DFT results

NaSmSe₂ [R3̄m, #166], holes by r2SCAN + SOC => peak τ-scaled power factor σS²/τ at room temperature 9.0 ×10¹⁰ W/(m K² s), peak τ-scaled power factor σS²/τ at 600 K 22 ×10¹⁰ W/(m K² s), peak τ-scaled power factor σS²/τ at 900 K 35 ×10¹⁰ W/(m K² s)
O3-NaRhO₂ [R3̄m, #166], electrons by r2SCAN + SOC => peak τ-scaled power factor σS²/τ at room temperature 25 ×10¹⁰ W/(m K² s), peak τ-scaled power factor σS²/τ at 600 K 63 ×10¹⁰ W/(m K² s), peak τ-scaled power factor σS²/τ at 900 K 88 ×10¹⁰ W/(m K² s)
Cs4KLiGa2F12 [R-3m], holes by r2SCAN + SOC (remark: The holes are so heavy that they may hop rather than move in bands, which the calculation assumes) => peak τ-scaled power factor σS²/τ at room temperature 2.3 ×10¹⁰ W/(m K² s), peak τ-scaled power factor σS²/τ at 600 K 2.5 ×10¹⁰ W/(m K² s), peak τ-scaled power factor σS²/τ at 900 K 2.3 ×10¹⁰ W/(m K² s)
BaZnB₂O₅ [C2, #5], electrons by HSE06 + SOC => peak τ-scaled power factor σS²/τ at room temperature 3.0 ×10¹⁰ W/(m K² s), peak τ-scaled power factor σS²/τ at 600 K 8.3 ×10¹⁰ W/(m K² s), peak τ-scaled power factor σS²/τ at 900 K 15 ×10¹⁰ W/(m K² s)
ordered In₀.₇₅Al₀.₂₅N [Cm, #8], holes by HSE06 + SOC => peak relaxation-time-normalized power factor at room temperature with S at least 100 μV K⁻¹ in absolute value 7.4 ×10¹⁰ W/(m K² s)
InGeTe₃ [P3̄1m, #162], holes by HSE06 + SOC => peak τ-scaled power factor σS²/τ at room temperature 13 ×10¹⁰ W/(m K² s), peak τ-scaled power factor σS²/τ at 600 K 33 ×10¹⁰ W/(m K² s), peak τ-scaled power factor σS²/τ at 900 K 49 ×10¹⁰ W/(m K² s)
BaNb₂O₃(PO₄)₂ [R3̄m, #166], electrons by HSE06 + SOC => peak τ-scaled power factor σS²/τ at room temperature 31 ×10¹⁰ W/(m K² s), peak τ-scaled power factor σS²/τ at 600 K 63 ×10¹⁰ W/(m K² s), peak τ-scaled power factor σS²/τ at 900 K 85 ×10¹⁰ W/(m K² s)
BaLu₂O₄ [Pnma, #62], holes by r2SCAN + SOC => peak τ-scaled power factor σS²/τ at room temperature 8.3 ×10¹⁰ W/(m K² s), peak τ-scaled power factor σS²/τ at 600 K 16 ×10¹⁰ W/(m K² s), peak τ-scaled power factor σS²/τ at 900 K 20 ×10¹⁰ W/(m K² s)